Simulation summary

PdIBr4 (P-1, #2)
functional: r2SCAN+rVV10
magnitude of m_s(Pd) with SOC: 0.50 Bohr magnetons

PuAgKBr6 (P-31c, #163)
functional: r2SCAN+U
magnitude of m_s(Pu) with SOC: 3.85 Bohr magnetons
net spin moment μ_S from a spin-orbit calculation: 3.86 μB per formula unit

FrLaMnSe3 (Cmcm)
functional: r2SCAN+rVV10
magnitude of m_s(Mn) with SOC: 4.18 Bohr magnetons

IrNi (C2/m, #12)
functional: r²SCAN
magnitude of m_s(Ni) with SOC: 0.53 Bohr magnetons
magnitude of m_s(Ir) with SOC: 0.13 Bohr magnetons

Mn3Tl4Cl10 (I4/mmm, #139)
functional: r2SCAN+U+rVV10
magnitude of m_s(Mn) with SOC: 4.41 Bohr magnetons

Sn2NpK3Te6 (C2/m, #12)
functional: r2SCAN+rVV10
magnitude of m_s(Np) with SOC: 3.13 Bohr magnetons

Ni6PdPt3 (P21/m)
functional: r²SCAN
magnitude of m_s(Pd) with SOC: 0.29 Bohr magnetons
magnitude of m_s(Pt) with SOC: 0.37 Bohr magnetons
net spin moment μ_S from a spin-orbit calculation: 6.55 μB per formula unit

AmKSiSe4 (P21, #4)
functional: r2SCAN+rVV10
magnitude of m_s(Am) with SOC: 5.81 Bohr magnetons
net spin moment μ_S from a spin-orbit calculation: 5.86 μB per formula unit

Fe2WV3 (P4/mmm, #123)
functional: r²SCAN
magnitude of m_s(W) with SOC: 0.28 Bohr magnetons
magnitude of m_s(Fe) with SOC: 2.47 Bohr magnetons
net spin moment μ_S from a spin-orbit calculation: 1.26 μB per formula unit

PuYNaBr6 (P-31c, #163)
functional: r2SCAN+rVV10
magnitude of m_s(Pu) with SOC: 5.25 Bohr magnetons
net spin moment μ_S from a spin-orbit calculation: 5.86 μB per formula unit

PtNi3Co4 (Pmma, #51)
functional: r²SCAN
magnitude of m_s(Co) with SOC: 2.05 Bohr magnetons
magnitude of m_s(Ni) with SOC: 0.81 Bohr magnetons
magnitude of m_s(Pt) with SOC: 0.37 Bohr magnetons
net spin moment μ_S from a spin-orbit calculation: 10.23 μB per formula unit

PaRb2I5F (I4mm, #107)
functional: r2SCAN+rVV10
magnitude of m_s(Pa) with SOC: 0.71 Bohr magnetons

OsAlCoO6 (P-31c, #163)
functional: r2SCAN+U
magnitude of m_s(Co) with SOC: 2.61 Bohr magnetons
magnitude of m_s(Os) with SOC: 0.47 Bohr magnetons
net spin moment μ_S from a spin-orbit calculation: 2.06 μB per formula unit

NiUPN (P4/nmm, #129)
functional: r²SCAN
magnitude of m_s(U) with SOC: 0.97 Bohr magnetons

SnCoSb (Pmn21, #31)
functional: r²SCAN
magnitude of m_s(Co) with SOC: 0.69 Bohr magnetons

TlSn2MoF8 (P-1)
functional: r2SCAN+U
magnitude of m_s(Mo) with SOC: 1.76 Bohr magnetons
net spin moment μ_S from a spin-orbit calculation: 3.00 μB per formula unit

IrNi3 (Cmmm, #65)
functional: r²SCAN
magnitude of m_s(Ir) with SOC: 0.36 Bohr magnetons
net spin moment μ_S from a spin-orbit calculation: 2.42 μB per formula unit

SnPd5Mn (P4/mmm, #123)
functional: r²SCAN
magnitude of m_s(Mn) with SOC: 4.18 Bohr magnetons
net spin moment μ_S from a spin-orbit calculation: 4.30 μB per formula unit

MnTeSe (F-43m)
functional: r²SCAN
magnitude of m_s(Mn) with SOC: 3.41 Bohr magnetons
magnitude of m_s(Te) with SOC: 0.29 Bohr magnetons

U3MgTl4Te8 (R-3m, #166)
functional: r2SCAN+rVV10
magnitude of m_s(U) with SOC: 2.43 Bohr magnetons
net spin moment μ_S from a spin-orbit calculation: 7.70 μB per formula unit

EuNaFr2Br6 (Fm-3m, #225)
functional: r2SCAN+rVV10
magnitude of m_s(Eu) with SOC: 6.20 Bohr magnetons

Nb2YbO6 (C2/m, #12)
functional: r²SCAN
magnitude of m_s(Yb) with SOC: 0.19 Bohr magnetons
net spin moment μ_S from a spin-orbit calculation: 0.07 μB per formula unit

Pd7Pt4Cu (P-3m1)
functional: r²SCAN
magnitude of m_s(Pt) with SOC: 0.12 Bohr magnetons
net spin moment μ_S from a spin-orbit calculation: 1.47 μB per formula unit

PuGd6O12 (R-3, #148)
functional: r2SCAN+U
magnitude of m_s(Gd) with SOC: 6.80 Bohr magnetons
magnitude of m_s(Pu) with SOC: 2.00 Bohr magnetons